Compound & Symmetry & Method & Remark & Formation energy [eV/atom] \\
\hline
PbSi$_{6}$CGe$_{6}$ & Cm, no. 8 & SCAN & doubtful: it includes the strain energy of another functional's geometry & 0.21 \\